Calculated properties

cubic perovskite TaSrO3
functional: r2SCAN
E_above_hull: 74 meV atom⁻¹
atomization energy per atom: 6.78 eV atom⁻¹
D(E_F): 0.22 per eV per atom
γ_bare: 2.65 mJ/(mol K²)
mass density: 8.02 g cm⁻³
spin-orbit-corrected formation energy per atom: -3.119 eV atom⁻¹

La2Te in Cmcm
functional: r²SCAN+rVV10
E_above_hull: 34 meV atom⁻¹
atomization energy per atom: 4.86 eV atom⁻¹
D(E_F): 0.87 per eV per atom
γ_bare: 6.18 mJ/(mol K²)
mass density: 6.77 g cm⁻³
spin-orbit-corrected formation energy per atom: -1.198 eV atom⁻¹

Ga2IrMgSr2 in Ibam
functional: r2SCAN
E_above_hull: 71 meV atom⁻¹
atomization energy per atom: 3.45 eV atom⁻¹
D(E_F): 0.55 per eV per atom
γ_bare: 7.80 mJ/(mol K²)
mass density: 5.85 g cm⁻³
spin-orbit-corrected formation energy per atom: -0.428 eV atom⁻¹

Zn3Ca4Ge in R-3m
functional: r2SCAN
E_above_hull: 99 meV atom⁻¹
atomization energy per atom: 2.43 eV atom⁻¹
D(E_F): 0.65 per eV per atom
γ_bare: 12.24 mJ/(mol K²)
mass density: 3.70 g cm⁻³

Zr2PtAuAl2 in P-6m2
functional: r2SCAN
E_above_hull: 110 meV atom⁻¹
atomization energy per atom: 5.45 eV atom⁻¹
D(E_F): 0.46 per eV per atom
γ_bare: 6.48 mJ/(mol K²)
mass density: 9.67 g cm⁻³
spin-orbit-corrected formation energy per atom: -0.861 eV atom⁻¹

SbSe in Imm2
functional: r²SCAN+rVV10
E_above_hull: 93 meV atom⁻¹
atomization energy per atom: 2.90 eV atom⁻¹
D(E_F): 0.03 per eV per atom
γ_bare: 0.16 mJ/(mol K²)
mass density: 5.67 g cm⁻³
spin-orbit-corrected formation energy per atom: -0.145 eV atom⁻¹

IrCo2 in C2/m
functional: r2SCAN
E_above_hull: 19 meV atom⁻¹
atomization energy per atom: 5.51 eV atom⁻¹
D(E_F): 0.67 per eV per atom
γ_bare: 4.71 mJ/(mol K²)
mass density: 14.12 g cm⁻³
spin-orbit-corrected formation energy per atom: 0.016 eV atom⁻¹

Pu3MnLi4Se8 in R-3m
functional: r2SCAN
E_above_hull: 7 meV atom⁻¹
atomization energy per atom: 4.04 eV atom⁻¹
D(E_F): 0.53 per eV per atom
γ_bare: 20.0 mJ/(mol K²)
mass density: 6.49 g cm⁻³
spin-orbit-corrected formation energy per atom: -1.569 eV atom⁻¹